1. V₅Zn₂ (space group I4/mmm): r2SCAN meta-GGA elastic modulus c11 207 GPa, elastic modulus c12 103 GPa, elastic modulus c13 97.7 GPa, elastic modulus c33 174 GPa, elastic modulus c44 64.3 GPa, elastic modulus c66 77.3 GPa
2. AlB₂N₂P (space group I-4m2), -3% strain applied along the [110] axis: r2SCAN meta-GGA strain energy per atom 8.394 meV per atom, uniaxial stress (tension positive) -9.409 GPa
3. Pd₃Pt₂Sb (space group Cmmm): r2SCAN meta-GGA Pd 4d orbital occupancy per atom 9.3, centre of gravity of the occupied Pd 4d states with respect to the Fermi energy -2.81 eV, Pt 5d orbital occupancy per atom 9.1, centre of gravity of the occupied Pt 5d states with respect to the Fermi energy -3.07 eV, Sb 5s orbital occupancy per atom 1.6, centre of gravity of the occupied Sb 5s states with respect to the Fermi energy -10.28 eV
4. YCuTe₂ (space group P3m1), nickel substitutional on copper, under the most favorable growth conditions for the defect: r²SCAN+rVV10 with HSE06 band edges (remark: further charges may be stable) formation energy with the Fermi level at midgap 0.62 eV
5. Lu2SiO5 (space group P21/c): r2SCAN meta-GGA mass-specific isochoric heat capacity at 298 K 0.314 kJ/(kg K)
6. In3SbSe2 (space group I4/mmm), (211) surface: r²SCAN+rVV10 WF 4.40 eV
7. BaMg3Ir (space group Pm-3m): r2SCAN meta-GGA (remark: metallic, and in good metals electrons carry most of the heat) bulk modulus divided by modulus of rigidity 2.45, longitudinal sound velocity 3.91 km s⁻¹, transverse sound velocity 2.01 km s⁻¹, v_m 2.25 km s⁻¹, Debye temp. 223 K, κ_ph,min 0.49 W m⁻¹ K⁻¹
8. Ac₂MnO₄ (space group P4₂/ncm): r²SCAN+U largest site-resolved magnetic moment 4.04 μB, μ_0M 0.00 T, energy by which FM order is favored over the best competing order -60 meV per magnetic atom